* orthorhombic LiCaSb [Pnma]: diffusion Monte Carlo on cohesion (with LDA's fixed nodes) cohesive energy by diffusion Monte Carlo 3.09 eV per atom
* low quartz (SiO$_2$): diffusion Monte Carlo on cohesion (with LDA's fixed nodes) cohesive energy by diffusion Monte Carlo 6.51 eV per atom [expt.: cohesive energy = 6.41 eV per atom (α-quartz)]